Computed values

[AM05] NiFeHf₄ (P4/mmm, tetragonal): volume of the conventional unit cell (6 atoms) = 102.1 Å³, volume per atom = 17.02 Å³
[r2SCAN meta-GGA] CsNa2BO3 (Pmmn): unit-cell volume (Z = 2) = 201.0 Å³, volume per atom = 14.36 Å³
[OFR2] V₂SrBa₂O₈ (R3̄m, rhombohedral): unit cell volume (hexagonal axes) = 587.8 Å³, number of atoms in the cell = 39
[HSE06 hybrid DFT] Fe₂Ba₃O₇ (Cmce, orthorhombic): unit cell volume = 676.8 Å³, number of atoms in the cell = 48
[DFT-LDA] Cs3Na3As2 (R-3m): unit-cell volume (hexagonal axes, 24 atoms) = 875.0 Å³
[PET-MAD-S 1.6 (machine-learned potential)] ZrSi₂O₆ (C222, orthorhombic): volume of the conventional unit cell (18 atoms) = 306.2 Å³, volume per atom = 17.01 Å³
[PET-MAD-S 1.6 (machine-learned potential)] Al₂In₂PSb₃ (Cm, monoclinic): unit cell volume = 474.8 Å³, number of formula units Z = 2
[r2SCAN meta-GGA] Au2HgGeS2Te2 (C2): unit-cell volume = 463.3 Å³, number of atoms in the cell = 16
[PBE+D3] trigonal barium silicide (P3̄m1, trigonal): volume of the unit cell (Z = 1) = 75.14 Å³, volume per atom = 25.05 Å³
[optB86b-vdW] SnAlMg₂ (I4/mmm, tetragonal): unit cell volume = 170.4 Å³, number of atoms in the cell = 8
[r2SCAN meta-GGA] In₃ZrMg₂ (Cmmm, orthorhombic): unit cell volume = 260.5 Å³, number of atoms in the cell = 12
[DFT (PBE)] Pd₄ZrSc (F4̄3m, cubic): cell volume V (Z = 4) = 421.0 Å³, volume per atom = 17.54 Å³